Simulation summary

Pt3NiS8 (space group R-3m), +1.6% biaxial strain in the (10-10) plane by PBEsol+DMFT => largest long-lived d-shell local moment in the paramagnetic state 0.041 μB, max. d-shell μ_inst 1.107 μB